First-principles data

[r²SCAN with HSE06 band edges] InSiO3 (P-31m), O vacancy: N_unpaired (q = +2) = 0.00, N_unpaired (q = +1) = 1, N_unpaired (q = 0) = 0.00
[r²SCAN with HSE06 band edges] B-Ta2O5, Ru_Ta center (remark: further charges may be stable): N_unpaired (q = -3) = 0.00
[r²SCAN with HSE06 band edges] B6As (R-3m), O on As's site: N_unpaired (q = +1) = 0.00, N_unpaired (q = 0) = 1, N_unpaired (q = -1) = 0.00
[r²SCAN with HSE06 band edges] SnMg2S4 (Pnma), Sb_Sn center: N_unpaired (q = +1) = 0.00, N_unpaired (q = 0) = 1, N_unpaired (q = -1) = 0.00
[r²SCAN with HSE06 band edges] sulvanite-type Cu3TaS4 (P-43m), Cu on Ta's site: N_unpaired (q = +1) = 1, N_unpaired (q = 0) = 2, N_unpaired (q = -1) = 3, N_unpaired (q = -2) = 2
[r²SCAN with HSE06 band edges] MgMoO4·H2O (P-1), Li_Mg center: N_unpaired (q = +1) = 0.00, N_unpaired (q = 0) = 1, N_unpaired (q = -1) = 0.00
[r²SCAN+rVV10 with HSE06 band edges] VNbCu6Te8 (P-42m), Si_V center (remark: further charges may be stable): N_unpaired (q = 0) = 1, N_unpaired (q = -1) = 0.00
[r²SCAN with HSE06 band edges] chalcopyrite ZnGeAs2, substitutional vanadium impurity at the Zn site: N_unpaired (q = +1) = 2, N_unpaired (q = 0) = 3